Computed values

Nb$_{2}$BaKO$_{6}$ (Fm$\bar{3}$m) by r²SCAN, from the optical spectrum -> Drude plasma frequency 3.83 eV
O3-NaTiS2 (R-3m) by r²SCAN, from the optical spectrum -> Drude plasma frequency 1.64 eV
Mo$_{2}$Ti (I4/mmm) by r²SCAN+D4, from the optical spectrum -> Drude plasma frequency 6.23 eV
BeOsZr (Pnma), wavelength: 450, thickness: 10 by PBEsol, from the optical spectrum -> Drude plasma frequency 2.82 eV
LiPdGe2 (Pbam), wavelength: 800, thickness: 10 by r²SCAN, from the optical spectrum -> Drude plasma frequency 3.05 eV
LiMg3Pt2 (Pn-3m) by r²SCAN+rVV10, from the optical spectrum -> Drude plasma frequency 4.47 eV
BaAcTe2 (P63/mmc), wavelength: 633, thickness: 200 by PBEsol, from the optical spectrum -> Drude plasma frequency 3.17 eV
Po$_{2}$Tl (I4/mmm) by r²SCAN+rVV10, from the optical spectrum -> Drude plasma frequency 6.80 eV
RbSb$_{2}$Sn$_{2}$ (R-3m) by r²SCAN+rVV10, from the optical spectrum -> Drude plasma frequency 2.26 eV
Na5Bi4 (Immm) by r²SCAN+rVV10, from the optical spectrum -> Drude plasma frequency 5.40 eV
C$_{2}$O$_{2}$Pd$_{3}$ (P-31m), wavelength: 775, thickness: 10 by r²SCAN+rVV10, from the optical spectrum -> Drude plasma frequency 3.78 eV